Task: estimate the the study of adsorption in HSE06+D4 (starting from r2SCAN's structures) result for a (1-11)-oriented surface of triclinic Pd$_{4}$Ge (No. 2).
Answer: H adsorption energy (HSE06+D4) -0.72 eV, S adsorption energy (HSE06+D4) -1.69 eV and HSE06+D4 adsorption energy difference (H minus S) 0.98 eV

Task: estimate the the study of adsorption in HSE06+D4 (starting from r2SCAN's structures) result for a (110)-oriented surface of tetragonal AgHg$_{2}$AlS$_{4}$ (No. 121) (slab: large).
Answer: H adsorption energy (HSE06+D4) 0.34 eV